We ran r2SCAN+SOC on Mg2 Rb2 Sn1 Te4 in C2/m and found that its unit cell volume is 659.4 Å³, its number of atoms in the cell is 18 and its volume per atom is 36.63 Å³.
When La1 Ni1 Ru1 Sn2 in P4/nmm is calculated with PET-OMat-S (machine-learned potential), the unit cell volume is 213.4 Å³ and the number of formula units Z is 2.
When Co1 Ge1 Li2 O4 in Pmn2₁ is calculated with r2SCAN+U, the unit cell volume (16 atoms) is 172.3 Å³.
We ran vdW-DF-C09 on Ge4SSeTe2 in I-42m and found that its unit cell volume (16 atoms) is 487.1 Å³.
We ran optB88-vdW on dipotassium tetraborate in P1̄ and found that its unit cell volume (52 atoms) is 618.8 Å³.
We ran r2SCAN+U on Mg1 Mn4 O8 in P1̄ and found that its unit cell volume is 144.2 Å³ and its number of formula units Z is 1.
We ran DFT-PBE on Ag1 Pb3 in Fm3̄m and found that its unit cell volume is 454.9 Å³, its number of atoms in the cell is 16 and its volume per atom is 28.43 Å³.
We ran rev-vdW-DF2 on Ni1 Pt3 S4 in R3m and found that its unit cell volume (hexagonal axes, Z = 3) is 407.7 Å³.
When Ag1 Au7 in Fm3̄m is calculated with DFT (r2SCAN), the unit cell volume is 559.6 Å³ and the number of atoms in the cell is 32.
When disodium molybdate in Fd3̄m is calculated with HSE06+D3, the unit cell volume is 724.6 Å³ and the number of formula units Z is 8.
When tetragonal lanthanum oxide chloride is calculated with r2SCAN0, the unit cell volume (Z = 2) is 116.9 Å³ and the volume per atom is 19.48 Å³.
When C2 Co1 Ir1 Ni4 Zn2 in I4/mmm is calculated with rMS-RPBEl, the unit cell volume (20 atoms) is 218.6 Å³.
We ran DFT-PBE on Cu1 Ta1 in R3̄m and found that its unit cell volume (hexagonal axes, 6 atoms) is 94.28 Å³.
We ran AM05 on Al1 Ga1 In2 P2 Sb2 in Pm and found that its unit cell volume is 216.1 Å³, its number of formula units Z is 1 and its volume per atom is 27.01 Å³.
When In5 Li1 S4 Se4 in P4̄2m is calculated with DFT-PBEsol, the unit cell volume (Z = 1) is 362.5 Å³.
When Sn2 Sr1 Zn1 in Cmcm is calculated with DFT (r2SCAN), the unit cell volume (Z = 4) is 438.7 Å³.
We ran SevenNet-l3i5+D3(BJ) (machine-learned potential) on TiSn3O8 in Immm and found that its unit cell volume is 286.8 Å³, its number of formula units Z is 2 and its volume per atom is 11.95 Å³.
When Al1 Na1 Te2 in I4̄2d is calculated with r2SCAN+rVV10, the unit cell volume is 527.2 Å³ and the number of atoms in the cell is 16.
When Hf3 In1 N1 in Pm3̄m is calculated with vdW-DF-cx, the unit cell volume is 87.51 Å³ and the number of atoms in the cell is 5.
When Ag1 Bi1 In2 Ni1 Sb1 in C2 is calculated with hybrid DFT (HSE06), the unit cell volume is 263.6 Å³ and the number of atoms in the cell is 12.
When Si5CGe4 in I-4 is calculated with GFN1-xTB (tight binding), the unit cell volume (Z = 2) is 398.9 Å³.
When Na2SrMnI6 in R3 is calculated with r2SCAN+U+rVV10, the unit cell volume (hexagonal axes) is 1126 Å³ and the number of atoms in the cell is 30.
We ran r2SCAN+U on chromium antimonate in I4̄m2 and found that its unit cell volume (Z = 2) is 145.0 Å³.
When KBiHf2O6 in P4/mmm is calculated with DFT (r2SCAN), the unit cell volume is 136.5 Å³ and the number of atoms in the cell is 10.